Calculated properties

Compound; Symmetry; System; Functional; Result
orthorhombic Ba1 N1 S4 V3; Pmmn, #59; -; PET-OMat, harmonic, at constant volume, on a structure that the potential relaxed and DFT didn't; harmonic vibrational heat capacity at T = 298 K using a machine-learning force field (MLFF) 197.1 J/(mol K)
Zr2GeSi; Amm2; -; r2SCAN meta-GGA; "energy above hull (E_hull) 17 meV per atom; cohesion energy 5.89 eV/atom; electronic DOS g(E_F) 0.23 per eV per atom; Sommerfeld parameter γ from the bare DOS at E_F 2.20 mJ/(mol K²); ρ 6.48 g/cc"
tetragonal Br2 Fe2 O5 Sr3; I4/mmm, #139; -; r²SCAN+U+rVV10; "S_vib(50 K) 31 J/(mol K); S_vib(100 K) 104 J/(mol K); S_vib(200 K) 234 J/(mol K); S_vib(298 K) 330 J/(mol K); S_vib(600 K) 522 J/(mol K); S_vib(1000 K) 671 J/(mol K)"
tetragonal Al1 Au2 Ca1 Ga1; I-4m2, #119; -; r2SCAN meta-GGA; "energy above hull (E_hull) 26 meV per atom; cohesion energy 3.70 eV/atom; electronic DOS g(E_F) 0.45 per eV per atom; Sommerfeld parameter γ from the bare DOS at E_F 5.35 mJ/(mol K²); ρ 8.67 g/cc; ΔE_f with SOC -0.657 eV/atom"
trigonal Ag2 Cu3 Ru1; P3m1, #156; (0001)-plane biaxial strain: +2.4%, cell clamped out of plane; PBEsol+DMFT; γ 14.970 mJ/(mol K²)
NaCl·2H2O; P21/c; -; r²SCAN+rVV10; "S_vib(50 K) 14.4 J/(mol K); S_vib(100 K) 45.6 J/(mol K); S_vib(200 K) 104.0 J/(mol K); S_vib(298 K) 148.8 J/(mol K); S_vib(600 K) 244.0 J/(mol K); S_vib(1000 K) 322.4 J/(mol K)"
cubic Al4 Sc1 Sr1; F-43m, #216; -; r2SCAN meta-GGA; "energy above hull (E_hull) 102 meV per atom; cohesion energy 3.68 eV/atom; electronic DOS g(E_F) 0.51 per eV per atom; Sommerfeld parameter γ from the bare DOS at E_F 7.26 mJ/(mol K²); ρ 3.23 g/cc"
orthorhombic Ni3 Ru3 V2; Pmmm, #47; -; r2SCAN meta-GGA; "energy above hull (E_hull) 23 meV per atom; cohesion energy 5.46 eV/atom; electronic DOS g(E_F) 0.67 per eV per atom; Sommerfeld parameter γ from the bare DOS at E_F 12.56 mJ/(mol K²); ρ 9.91 g/cc"
tetragonal Al4 Co2 Ir1 Rh1; P4/mmm, #123; -; PBEsol+DMFT; γ 11.832 mJ/(mol K²)
hexagonal In2 N2 Sr1; P63/mmc, #194; -; r2SCAN meta-GGA; "S_vib(50 K) 11.5 J/(mol K); S_vib(100 K) 40.5 J/(mol K); S_vib(200 K) 93.5 J/(mol K); S_vib(298 K) 134.0 J/(mol K); S_vib(600 K) 214.0 J/(mol K); S_vib(1000 K) 276.5 J/(mol K)"
monoclinic Ge1 Pt4 Sn1; C2/c, #15; -; r2SCAN meta-GGA; "energy above hull (E_hull) 89 meV per atom; cohesion energy 5.34 eV/atom; electronic DOS g(E_F) 0.19 per eV per atom; Sommerfeld parameter γ from the bare DOS at E_F 2.64 mJ/(mol K²); ρ 15.32 g/cc; ΔE_f with SOC -0.316 eV/atom"
orthorhombic Hf3 Ti2 Zn1; Cmmm, #65; -; r2SCAN meta-GGA; "energy above hull (E_hull) 89 meV per atom; cohesion energy 5.01 eV/atom; electronic DOS g(E_F) 0.91 per eV per atom; Sommerfeld parameter γ from the bare DOS at E_F 12.84 mJ/(mol K²); ρ 10.01 g/cc; ΔE_f with SOC -0.024 eV/atom"